Calculated properties

Calculations on ScTiCu4ZnGa (P4/mmm) with r²SCAN yield a C11 of 224 GPa, a C12 of 53.2 GPa, a C13 of 114 GPa, a C33 of 165 GPa, a C44 of 83.9 GPa and a C66 of 24.4 GPa.
With r²SCAN, we obtain for MgCa$_{12}$Ba$_3$ (P4/mmm) a C11 of 26.6 GPa, a C12 of 5.8 GPa, a C13 of 14.2 GPa, a C33 of 14.9 GPa, a C44 of 13.9 GPa and a C66 of 6.8 GPa.
With r²SCAN, we obtain for ScPt2Sn (P63/mmc) a C11 of 257 GPa, a C12 of 141 GPa, a C13 of 106 GPa, a C33 of 219 GPa and a C44 of 41.4 GPa.
Calculations on W$_2$CaO$_6$ (C2/m) with r2SCAN+U yield a C44 of 38.2 GPa, a C55 of 47.2 GPa, a C66 of 68.5 GPa, a C15 of -14.9 GPa, a C25 of 5.6 GPa and a C35 of -0.1 GPa.
Calculations on Zn4Ga4Al3 (P-1) with r²SCAN yield a C45 of -0.3 GPa, a C46 of 0.3 GPa and a C56 of 1.1 GPa.
With r²SCAN, we obtain for TlSrVO4 (P212121) a C11 of 109 GPa, a C12 of 37.3 GPa, a C13 of 46.5 GPa, a C22 of 119 GPa, a C23 of 37.1 GPa and a C33 of 112 GPa.
Calculations on V$_2$Ti$_2$C$_3$ (C2/m) with r²SCAN yield a C44 of 141 GPa, a C55 of 107 GPa, a C66 of 142 GPa, a C15 of -1.0 GPa, a C25 of -17.5 GPa and a C35 of -17.1 GPa.
Calculations on Al$_5$Ni$_2$Sc (I4/mmm) with r²SCAN yield a C11 of 219 GPa, a C12 of 50.9 GPa, a C13 of 77.0 GPa, a C33 of 199 GPa, a C44 of 93.7 GPa and a C66 of 85.1 GPa.
With r²SCAN, we obtain for Al$_2$MgCa$_4$Si$_3$O$_{14}$ (P1) a C24 of -1.7 GPa, a C25 of 2.8 GPa, a C26 of -4.2 GPa, a C34 of -1.2 GPa, a C35 of 3.8 GPa and a C36 of -0.4 GPa.
Calculations on VYO$_3$ (C2/c) with r2SCAN+U yield a C11 of 268 GPa, a C12 of 114 GPa, a C13 of 139 GPa, a C22 of 287 GPa, a C23 of 158 GPa and a C33 of 295 GPa.
With r²SCAN, we obtain for CoAl5 (I4/mcm) a C11 of 186 GPa, a C12 of 46.1 GPa, a C13 of 73.0 GPa, a C33 of 252 GPa, a C44 of 44.5 GPa and a C66 of 58.1 GPa.
With r²SCAN, we obtain for ScPd6In5 (Cmmm) a C11 of 199 GPa, a C12 of 77.1 GPa, a C13 of 119 GPa, a C22 of 202 GPa, a C23 of 124 GPa and a C33 of 155 GPa.